Computed values

At the r2SCAN meta-GGA level, Ag3SnP7 (silver tin phosphide) (P21/m, No. 11) shows a lattice vibrational free energy at 50 K of 43 meV per atom, a lattice vibrational free energy at 100 K of 39 meV per atom, a lattice vibrational free energy at 200 K of 23 meV per atom, a lattice vibrational free energy at 298 K of -3 meV per atom, a lattice vibrational free energy at 600 K of -123 meV per atom and a lattice vibrational free energy at 1000 K of -340 meV per atom. According to r2SCAN meta-GGA, B20 RuSi has a lattice vibrational free energy at 50 K of 50 meV per atom, a lattice vibrational free energy at 100 K of 49 meV per atom, a lattice vibrational free energy at 200 K of 39 meV per atom, a lattice vibrational free energy at 298 K of 20 meV per atom, a lattice vibrational free energy at 600 K of -77 meV per atom and a lattice vibrational free energy at 1000 K of -264 meV per atom. At the r²SCAN+U level, MnTaO4 (manganese tantalum oxide) (P-1, No. 2) shows a lattice vibrational free energy at 50 K of 71 meV per atom, a lattice vibrational free energy at 100 K of 70 meV per atom, a lattice vibrational free energy at 200 K of 62 meV per atom, a lattice vibrational free energy at 298 K of 47 meV per atom, a lattice vibrational free energy at 600 K of -33 meV per atom and a lattice vibrational free energy at 1000 K of -195 meV per atom. According to r2SCAN meta-GGA, Dy3NiGaS7 (P63) has a lattice vibrational free energy at 50 K of 36 meV per atom, a lattice vibrational free energy at 100 K of 33 meV per atom, a lattice vibrational free energy at 200 K of 16 meV per atom, a lattice vibrational free energy at 298 K of -11 meV per atom, a lattice vibrational free energy at 600 K of -137 meV per atom and a lattice vibrational free energy at 1000 K of -362 meV per atom. According to r2SCAN meta-GGA, Ba3Rh(CN)3 (P63/m, No. 176) has a lattice vibrational free energy at 50 K of 72 meV per atom, a lattice vibrational free energy at 100 K of 68 meV per atom, a lattice vibrational free energy at 200 K of 52 meV per atom, a lattice vibrational free energy at 298 K of 27 meV per atom, a lattice vibrational free energy at 600 K of -86 meV per atom and a lattice vibrational free energy at 1000 K of -288 meV per atom. According to r²SCAN+rVV10, Sr2SbH (P4/nmm) has a lattice vibrational free energy at 50 K of 53 meV per atom, a lattice vibrational free energy at 100 K of 48 meV per atom, a lattice vibrational free energy at 200 K of 26 meV per atom, a lattice vibrational free energy at 298 K of -4 meV per atom, a lattice vibrational free energy at 600 K of -135 meV per atom and a lattice vibrational free energy at 1000 K of -364 meV per atom. According to r²SCAN+U, KLi3Fe(C2O4)3 (C2/c) has a lattice vibrational free energy at 50 K of 106 meV per atom, a lattice vibrational free energy at 100 K of 104 meV per atom, a lattice vibrational free energy at 200 K of 95 meV per atom, a lattice vibrational free energy at 298 K of 79 meV per atom, a lattice vibrational free energy at 600 K of 1 meV per atom and a lattice vibrational free energy at 1000 K of -152 meV per atom. According to r2SCAN meta-GGA, NaBaSc(BO3)2 (R-3, No. 148) has a lattice vibrational free energy at 50 K of 86 meV per atom, a lattice vibrational free energy at 100 K of 84 meV per atom, a lattice vibrational free energy at 200 K of 74 meV per atom, a lattice vibrational free energy at 298 K of 57 meV per atom, a lattice vibrational free energy at 600 K of -28 meV per atom and a lattice vibrational free energy at 1000 K of -192 meV per atom. At the r2SCAN meta-GGA level, Cs2NaAsO4 (P21/m, No. 11) shows a lattice vibrational free energy at 50 K of 51 meV per atom, a lattice vibrational free energy at 100 K of 47 meV per atom, a lattice vibrational free energy at 200 K of 28 meV per atom, a lattice vibrational free energy at 298 K of 0.0 meV per atom, a lattice vibrational free energy at 600 K of -123 meV per atom and a lattice vibrational free energy at 1000 K of -342 meV per atom. According to r2SCAN meta-GGA, Tm6UO12 (R-3) has a lattice vibrational free energy at 50 K of 59 meV per atom, a lattice vibrational free energy at 100 K of 57 meV per atom, a lattice vibrational free energy at 200 K of 46 meV per atom, a lattice vibrational free energy at 298 K of 27 meV per atom, a lattice vibrational free energy at 600 K of -69 meV per atom and a lattice vibrational free energy at 1000 K of -252 meV per atom. At the r²SCAN+U level, K2FeF5 (potassium iron fluoride) (C2/m, No. 12) shows a lattice vibrational free energy at 50 K of 43 meV per atom, a lattice vibrational free energy at 100 K of 40 meV per atom, a lattice vibrational free energy at 200 K of 24 meV per atom, a lattice vibrational free energy at 298 K of -1 meV per atom, a lattice vibrational free energy at 600 K of -118 meV per atom and a lattice vibrational free energy at 1000 K of -332 meV per atom. At the r²SCAN+rVV10 level, Pt2SnS6 (C2/m) shows a lattice vibrational free energy at 50 K of 44 meV per atom, a lattice vibrational free energy at 100 K of 42 meV per atom, a lattice vibrational free energy at 200 K of 29 meV per atom, a lattice vibrational free energy at 298 K of 7 meV per atom, a lattice vibrational free energy at 600 K of -102 meV per atom and a lattice vibrational free energy at 1000 K of -305 meV per atom.